DFT results

Formula  Symmetry  Functional  Result
FeCeGe3  Fmm2  PET-OMat-S (machine-learned potential)  volume of the unit cell (Z = 4) 366.5 Å³; volume per atom 18.32 Å³
RuTiCa2O6  Pmm2  LDA  volume of the unit cell (10 atoms) 111.5 Å³; volume per atom 11.15 Å³
SnTiPbSrO6  P4/nmm  PBE  volume of the unit cell (20 atoms) 263.8 Å³; volume per atom 13.19 Å³
Pt6Ag3Ni2Co  Pm  EAM (force field)  volume of the unit cell (12 atoms) 169.9 Å³
HfNbO4  Pc  MACE-MPA-0 (machine-learned potential)  volume of the unit cell 132.6 Å³; number of atoms in the cell 12
AlLa  Cmcm  r2SCAN  volume of the unit cell (16 atoms) 425.0 Å³
GdCo2Ga9  P6/mmm  PBE+U  volume of the unit cell 205.9 Å³; number of atoms in the cell 12
ordered Mg0.5Zn0.5Se  Pmn21  PBEsol  volume of the unit cell (8 atoms) 198.2 Å³
rock-salt InAs  Fm-3m  PW91  volume of the unit cell (Z = 4) 192.3 Å³; volume per atom 24.04 Å³
AgCa  Cmcm  PBE  volume of the unit cell 219.3 Å³; number of formula units Z 4
Rb3CeP2O8  P-3m1  r2SCAN+U  volume of the unit cell (14 atoms) 240.1 Å³
Ga2AuAgSe4  Ama2  PET-MAD-S 1.6 (machine-learned potential)  volume of the unit cell 800.5 Å³; number of formula units Z 4